r2SCAN gives L10 NiFe a magnetic moment per formula unit of 3.54 μB.
r2SCAN+rVV10 predicts that InSnSb (I$\bar{4}$m2) has a magnetic moment per formula unit of 0.00 μB.
LAK predicts that MoF5 (C2/m) has a net moment of 0.00 μB/formula unit.
r2SCAN predicts that Cu$_{16}$CoMo$_{7}$O$_{32}$ (P1) (remark: the magnetic order is undecided) has a total magnetic moment of 0.00 μB/formula unit.
r2SCAN+U+rVV10 gives Bi$_{2}$NiO$_{6}$ (P4$_{2}$/mnm) a magnetic moment of 0.00 μB/formula unit.
optB86b-vdW gives 2H-LiNbSe2 (P63/mmc) a net moment m per formula unit of 0.00 Bohr magnetons.
r2SCAN gives La$_{5}$CoPb$_{3}$ (P6$_{3}$/mcm) a magnetic moment per formula unit of 0.03 μB.
r2SCAN gives mercury difluoride (P4$_{2}$/mnm) a net magnetic moment of 0.00 μB/formula unit.
LDA gives PtCo$_{3}$SiS$_{2}$ (R$\bar{3}$m) (remark: another spin order may be lower) a total magnetic moment per formula unit of 1.63 μB.
r2SCAN gives La2Ni2Rh (Immm) a total magnetization of 0.00 μB per formula unit.
r2SCAN-L predicts that CaCrF6 (R-3) has a magnetic moment of 2.0 μB per formula unit.
r2SCAN+rVV10 predicts that HgAsO3 (P-31m) has a total spin moment per formula unit of 0.00 μB.
r2SCAN predicts that HfMoN$_{2}$ (P4/mmm) has a total spin moment of 0.00 μB/formula unit.
r2SCAN+rVV10 predicts that Ta$_{2}$O$_{5}$(CO$_{2}$) (I4/mcm) has a net magnetic moment of 0.00 μB per formula unit.
r2SCAN predicts that Co$_{2}$Ni$_{3}$As$_{2}$ (Ibam) has a magnetic moment of 0.00 μB/formula unit.
r2SCAN+rVV10 gives Cs2LaTe2Cl (P-3m1) a total magnetization of 0.00 μB per formula unit.
r2SCANh predicts that Pt$_{31}$GeS$_{32}$ (Imm2) has a net moment of 0.00 μB/formula unit.
r2SCAN gives monobasic potassium phosphate (I$\bar{4}$2d) a magnetic moment per formula unit of 0.00 μB.
r2SCAN gives Mn3SnSeO8 (Fdd2) a total magnetic moment of 0.00 μB/formula unit.
PBEsol gives LuTbFe4 (F-43m) a total magnetization of 0.37 μB per formula unit.
PBEsol predicts that TiGa2 (P6/mmm) has a magnetic moment of 0.40 μB per formula unit.
r2SCAN gives VCoIrAl (F-43m) a net magnetic moment of 2.0 μB/formula unit.
r2SCAN gives silver thioaluminate (P3m1) a magnetic moment per formula unit of 0.00 μB.
HSE06 predicts that LiCa$_{7}$V$_{8}$O$_{16}$ (C2/m) has a total magnetic moment of 0.00 μB/formula unit.